With DFT (r2SCAN), we obtain for tetragonal RaBe2N2 (#140) an average Bader charge of Ra of 1.44 e, an average Bader charge of Be of 1.69 e and an average Bader charge of N of -2.41 e.

Calculations on rhombohedral Sr2Mg3Au6 (#167) with DFT (r2SCAN) yield an average Bader charge of Sr of 1.46 e, an average Bader charge of Mg of 1.52 e and an average Bader charge of Au of -1.24 e.

Calculations on Ga2Al4O8(O2) (Pnnm) with DFT (r2SCAN) yield an average Bader charge of Ga of 1.97 e, an average Bader charge of Al of 2.58 e and an average Bader charge of O of -1.43 e.

With DFT (r2SCAN), we obtain for tetragonal YCoIrB2 (#119) an average Bader charge of Y of 1.80 e, an average Bader charge of Co of -0.05 e, an average Bader charge of Ir of -1.07 e and an average Bader charge of B of -0.34 e.

With DFT (r2SCAN), we obtain for cubic ZnTi2Se4 (#227) an average Bader charge of Zn of 0.84 e, an average Bader charge of Ti of 1.62 e and an average Bader charge of Se of -1.02 e.

With r2SCAN+U, we obtain for rhombohedral cobalt hexafluorozirconate (#166) an average Bader charge of Co of 1.61 e, an average Bader charge of Zr of 2.91 e and an average Bader charge of F of -0.75 e.

Calculations on trigonal manganese(II) fluorosulfate (#147) with r2SCAN+U+rVV10 yield an average Bader charge of Mn of 1.67 e, an average Bader charge of S of 4.11 e, an average Bader charge of O of -1.41 e and an average Bader charge of F of -0.72 e.

With r2SCAN+rVV10, we obtain for monoclinic CsRb2LuTe3 (#12) an average Bader charge of Cs of 0.77 e, an average Bader charge of Rb of 0.80 e, an average Bader charge of Lu of 1.72 e and an average Bader charge of Te of -1.36 e.

Calculations on orthorhombic TaMo7 (#65) with DFT (r2SCAN) yield an average Bader charge of Ta of 0.63 e and an average Bader charge of Mo of -0.09 e.

With DFT (r2SCAN), we obtain for tetragonal Sc3MgPt2 (#123) an average Bader charge of Sc of 1.50 e and an average Bader charge of Pt of -2.14 e.

With DFT (r2SCAN), we obtain for rhombohedral Ni2PdSi4 (#166) an average Bader charge of Ni of -0.97 e, an average Bader charge of Pd of -0.45 e and an average Bader charge of Si of 0.60 e.

With DFT (r2SCAN), we obtain for monoclinic TiPd6Al2 (#12) an average Bader charge of Ti of 1.54 e, an average Bader charge of Pd of -0.83 e and an average Bader charge of Al of 1.72 e.